Calculated properties

EAM (force field) predicts that FeNi9Pt2 [P4/mmm] has a cell volume per atom of 11.3 A^3/atom.
r2SCAN meta-GGA gives FNbO3Sr [Cmc21] a volumetric mass density of 4.89 g/cm³, a ΔE vs. competing phases of 26 meV atom⁻¹ and a cohesive energy per atom of 6.32 eV/atom.
DFT (PBE) gives H–Si(NH)–CH2–Si–OCH3 dimers at −1% strain an energy cost of strain and steric crowding of 1.71 eV per dimer and an ionisation energy of 3.45 eV.
DFT (PBE) gives AsIn8N7 [Cm] a density of states N(E) averaged over approximately EF ± 0.4 eV of 0.058 states/eV per atom.
PBE+D3(BJ) predicts that a sheet of CuBr2 [C2/m] (1 layer) has a cleaving energy of 0.30 J/m2.
r2SCAN+D3(BJ) predicts that a freestanding sheet of HfS8Sn3 [P-3m1] (number of layers: 1) has an E_vac − E_CBM of 5.80 eV.
r2SCAN meta-GGA predicts that PdSiS [Pca21] has a volumetric mass density of 5.61 g/cm³, a ΔE vs. competing phases of 154 meV atom⁻¹ and a cohesive energy per atom of 4.47 eV/atom.
r2SCAN meta-GGA gives Ba5BiGa3In2 [P-6m2] a cell volume per atom of 33.7 A^3/atom.
r2SCAN meta-GGA predicts that rock-salt gadolinium monoarsenide has a K0 of 78 GPa.
r2SCAN meta-GGA predicts that BeLiPt2 [P4/mmm] has a cell volume per atom of 11.8 A^3/atom.
r2SCAN meta-GGA gives the (101) GaLaPd2 surface [Pnma] a surface energy per unit area of 1.04 J/m2.
DFT (PBE) predicts that BeMnO3 [R-3c] has a highest magnetic moment on any atom of 2.28 μB, a net magnetization of 0.00 T and an energy of the lowest non-ferromagnetic order relative to the ferromagnetic state of -98.1 meV per magnetic atom.